Calculated properties

- AcInO2Se (space group P2_1/m, monoclinic): r2SCAN meta-GGA cell volume V 230.0 Å³, number of atoms in the cell 10
- RbLiFe2O4 (space group P6_322, hexagonal): r2SCAN+U volume of the conventional unit cell 253.4 Å³, number of formula units Z 2
- Al4B2As3Sb3 (space group P3m1, trigonal): TM conventional cell volume (Z = 1) 270.9 Å³
- RbTlH2S2 (space group I4/m, tetragonal): HSE06 hybrid DFT unit cell volume (24 atoms) 578.4 Å³
- Bi2PdHfO6 (space group P2_1/c, monoclinic): r2SCAN+rVV10 unit cell volume (Z = 8) 1130 Å³
- MnAl2Sn (space group P4/nmm, tetragonal): r2SCAN meta-GGA volume of the conventional unit cell 1386 Å³, number of atoms in the cell 80
- LaAsO3 (space group P21/m): DFT (PBE) unit-cell volume (10 atoms) 145.9 Å³
- tricobalt tetrasulfide (space group Fd-3m, cubic): r2SCAN meta-GGA conventional cell volume (Z = 8) 844.5 Å³
- Ta3SiBi2 (space group P1, triclinic): r2SCAN+rVV10 conventional cell volume (Z = 13) 1803 Å³, volume per atom 23.11 Å³
- MgCd2O3 (space group P3m1): DFT (PBEsol) cell volume (Z = 1) 88.61 Å³
- trigonal selenium (space group P3_221, trigonal): revPBE+D3(BJ) conventional cell volume (3 atoms) 69.63 Å³
- Na6NiF8 (space group Fm-3m, cubic): r2SCAN+U conventional cell volume 764.4 Å³, number of atoms in the cell 60
- C15 UMn2: r2SCAN meta-GGA volume of the unit cell 391.2 Å³, number of formula units Z 8
- Ni2AuAgSn4 (space group C2/m, monoclinic): r2SCAN meta-GGA conventional cell volume 314.2 Å³, number of atoms in the cell 16
- NaSrAlWO6 (space group F-43m, cubic): r2SCAN+rVV10 volume of the unit cell (Z = 4) 441.6 Å³
- Cs2CaSiO4 (space group Pca2_1, orthorhombic): r2SCAN meta-GGA unit cell volume 1245 Å³, number of atoms in the cell 64